Computed values

HgAg2GeS2Se2 (Fmm2, no. 42) was studied in HSE, where its computed smallest direct gap equals 0.829 eV.

Within r²SCAN+rVV10, HgZnSe2 (P-4m2) (at 300 K) is found to have a lattice thermal conductivity within one 100 nm grain (a) of 1.5 W/(m K), a lattice thermal conductivity within one 100 nm grain (b) of 1.5 W/(m K) and a lattice thermal conductivity within one 100 nm grain (c) of 0.70 W/(m K).